First-principles data

Crystal, Symmetry, Method, Remark, Net moment [μB/formula unit]
rhombohedral AlAc2LuO6, R-3, r2SCAN meta-GGA, -, 0.00
rhombohedral NbTiSe4, R3m, r2SCAN+rVV10, the magnetic order is undecided, 0.85
orthorhombic PdCs2Cl2F2, Cmmm, r2SCAN+rVV10, -, 0.00
monoclinic SiCCl3F3, C2/m, r2SCAN+D4, -, 0.00
tetragonal NbTiYNaO6F, P4_122, HSE06 hybrid DFT, -, 0.00
rhombohedral CoNb2W, R-3m, DFT (PBEsol), another spin order may be lower, 0.51
orthorhombic OsYbSi2, Cmcm, r2SCAN meta-GGA, -, 0.00
KNaB2S4, P-1, r2SCAN meta-GGA, -, 0.00
cubic Np3ScK4O12, Im-3m, r2SCAN meta-GGA, -, 0.00
NaSrZr2Zn6, R3m, r2SCAN+rVV10, -, 0.00
Ruddlesden-Popper Fe2Sr3O6, I4/mmm, r2SCAN meta-GGA, -, 0.00
monoclinic Zn4Pd4EuSrBa2, C2/m, DFT (PBEsol), another spin order may be lower, 7.00
hexagonal Co2Rh, P-6m2, WC, another spin order may be lower, 4.09
monoclinic FeAuO2, C2/m, DFT (PBEsol), -, 0.00
orthorhombic SnS (stannous sulfide), Pnma, HSE06+D3, -, 0.00
orthorhombic Ni3Co3FeMn, Cccm, r2SCAN meta-GGA, another spin order may be lower, 13.58
monoclinic Hg2BaO2, C2/m, r2SCAN meta-GGA, -, 0.00
tetragonal Be2MgLi3P3, I4mm, r2SCAN meta-GGA, -, 0.00
tetragonal RaTe3, P4bm, r2SCAN+rVV10, -, 0.00
tetragonal HfGeS, P4/nmm, revTPSS, -, 0.00
trigonal Mg2Bi2Te5, P-3m1, r2SCAN+rVV10, -, 0.00
rhombohedral IrAgS2, R-3m, r2SCAN+rVV10, -, 0.00
monoclinic Ni4Pt3, C2/m, DFT-LDA, another spin order may be lower, 3.23
monoclinic Tc3Cu2La2O10, P2_1/c, r2SCAN+U, -, 0.00
monoclinic BiO5P, C2/c, r2SCAN meta-GGA, -, 0.00
pseudobrookite-type magnesium dititanate, -, HSE06+D3, -, 0.00
cubic Be2Fe, Fd-3m, r2SCAN meta-GGA, -, 2.18
tetragonal NiCoFeMn, I-4m2, DFT (PBEsol), another spin order may be lower, 3.97
tetragonal Ru2W2GeSi7, P4mm, r2SCAN+D3(BJ)-ATM, -, 0.30
K3Ce3PuSe8, R-3m, r2SCAN+rVV10, -, 7.00
triclinic Sr2Sc2B4O11, P-1, r2SCAN meta-GGA, -, 0.00
Cu2MnGeS2Te2, C2, r2SCAN meta-GGA, other calculations of this phase find no net moment, 5.00